Calculated properties

Formula; Symmetry; System; Functional; Remark; Result
moganite (silica); -; arsenic-for-silicon substitution, 8f (0.17, 0.25, 0.15), growth conditions giving the lowest defect formation energy; r2SCAN with HSE06 band edges; -; energy of defect formation with the Fermi level at the gap centre 1.62 eV
NbRh; P4/mmm; -; r2SCAN meta-GGA; without LO-TO splitting; highest phonon wavenumber at q = 0 (without LO–TO splitting) 220 cm-1
ordered Hg0.75Zn0.25S(310) surface; P-43m; -; r2SCAN+rVV10; perhaps lowered by a distortion; specific surface energy 0.43 J m⁻²
Na3TmBi2S6; C2/m; -; r2SCAN meta-GGA; -; energy separation ΔE to the next valence band 0.54 eV
O6Rb2SrTe2; R-3m; -; HSE06 hybrid DFT; -; calculated energy gap 4.82 eV
ZrTi2SSe5; P3m1; -; HSE06+D3(BJ); -; lowest Γ-point phonon frequency excluding acoustic modes (imaginary reported as negative) 32.56 cm-1
Ni6Si2Yb3; Im-3m; -; r2SCAN meta-GGA; -; formation energy per atom -0.55 eV per atom
AgHgMg2Zn2; C2/m; +1.5% equibiaxial strain in (001); PET-OMat-S (machine-learned potential); without LO-TO splitting; highest phonon wavenumber at q = 0 (without LO–TO splitting) 234 cm-1
Bi4O4Se3; Amm2; -; r2SCAN meta-GGA; -; "mean atoms-in-molecules (AIM) basin volume for Bi 19.6 Å3; mean atoms-in-molecules (AIM) basin volume for O 13.6 Å3; mean atoms-in-molecules (AIM) basin volume for Se 28.5 Å3"
YTaIr2Sb2; Pmn21; (110) surface, 12.0 Å film; r2SCAN+rVV10; doubtful: it includes the strain energy of another functional's geometry; specific surface energy 2.08 J m⁻²
AgGdS2; P4_12_12; -; r2SCAN meta-GGA; -; "m_e* (∥ ab) 16 m₀; c-axis electron effective mass 8.9 m₀"
AgW4; I4/mmm; -; GGA-PBEsol; -; "lowest Γ-point phonon frequency excluding acoustic modes (imaginary reported as negative) 94.69 cm-1; basal-plane ρ_e-ph at room temperature 102.5 μΩ-cm; e-ph resistivity at room temperature (I ∥ c) 73.86 μΩ-cm; electron-phonon coupling constant λ 1.521; electron mean free path (EMFP) at room temperature 2.084 nm"
AuF12Sb2Xe2; P-1; -; HSE06 hybrid DFT; -; calculated energy gap 2.13 eV
CaSn3I8; R-3m; 119Sn Mössbauer spectrum; r2SCAN+rVV10; -; site-averaged isomer shift δ_IS (CaSnO3 or SnO2 reference) 4.06 mm/s
AgLa3S7Si; P6_3; cerium-for-lanthanum substitution, under the most favorable growth conditions for the defect; r2SCAN with HSE06 band edges; -; energy of defect formation with the Fermi level at the gap centre 0.02 eV
NiPt; P4/mmm; on the lattice of RuPt; HSEsol; -; lowest Γ-point phonon frequency excluding acoustic modes (imaginary reported as negative) 132.5 cm-1
BiHf; Cmcm; -; r2SCAN meta-GGA; -; "modulus of rigidity (G) 54 GPa; modulus of elasticity 136 GPa"
Ca2Au3In4Ge2; Cmmm; -; r2SCAN meta-GGA; -; calculated energy gap 0.00 eV
silver(II) oxide; I4_1/a; -; HSE06 + SOC; -; "undoped a-axis Seebeck coefficient at 600 K 375 μV/K; undoped a-axis Seebeck coefficient at 900 K 278 μV/K; intrinsic c-axis thermopower at 600 K -608 μV/K; intrinsic c-axis thermopower at 900 K -404 μV/K"
Tl4HgU3O12; Im-3m; -; r2SCAN meta-GGA; -; "6s orbital population per Tl atom (occupied states) 1.8; mean energy of the filled thallium 6s states measured from the valence band edge -2.69 eV; 6p orbital population per Tl atom (occupied states) 0.5; mean energy of the filled thallium 6p states measured from the valence band edge -2.95 eV; 5d orbital population per Hg atom (occupied states) 9.9; mean energy of the filled mercury 5d states measured from the valence band edge -5.25 eV"
cubic potassium iodide (100) on top of cubic boron arsenide (110); -; -; r2SCAN+rVV10 with HSE06 band edges; -; "VBO (film − the substrate) -0.88 eV; CBO (film − the substrate) 2.07 eV"
S2Se3TeZn6; P1; uniaxially strained by -0.75% along [001]; GGA-PBEsol; -; V/N 22.0 Å³/atom
barium selenite; R3c; -; HSE06 hybrid DFT; -; calculated energy gap 4.87 eV
Co8NbY3; R3m; -; r2SCAN + SOC; -; "upper limit of the energy product 48 kJ/m³; spin magnetization μ₀M 0.50 T"
FrScSe2; R-3m; using the FrLuSe2 cell parameters; r2SCAN meta-GGA; -; total (electronic + ionic) dielectric constant 17.3
YSc2GaN4; Pmmm; -; GGA-PBEsol; doubtful; conduction-band effective mass 0.21 m₀
ordered SrS0.25Se0.75; Cmmm; -; PBEsol+D3(BJ); doubtful; conduction-band effective mass 0.39 m₀
GeNaO5Ta; C2/c; -; r2SCAN meta-GGA; -; "average phonon frequency of the Na atoms 157 cm-1; average phonon frequency of the Ge atoms 305 cm-1; average phonon frequency of the Ta atoms 176 cm-1; average phonon frequency of the O atoms 461 cm-1"
Ba4O9Ta2; P6_3/m; chlorine-for-oxygen substitution, Wyckoff position 12i (0.11, 0.36, 0.61); r2SCAN with HSE06 band edges; further charges may be stable; "(0/1+) donor level above the valence band 4.31 eV; (0/1+) donor level below the conduction band 1.28 eV; (1−/0) acceptor level above the valence band 4.82 eV; (1−/0) acceptor level below the conduction band 0.77 eV"
Hf3Ir2Mn; Cmmm; -; r2SCAN meta-GGA; -; calculated energy gap 0.00 eV
trigonal tantalum hemicarbide (0001)/hexagonal molybdenum ditelluride (0001) Schottky contact; -; -; r2SCAN+rVV10 with HSE06 band edges; this method failed a lab check: a barrier's change between two metals on one substrate; "Schottky barrier Φ_n 0.411 eV; Schottky barrier Φ_p 0.798 eV"
half-Heusler BiNiSc(331) surface; -; without spin polarization; r2SCAN+rVV10; may be polar; specific surface energy 1.66 J m⁻²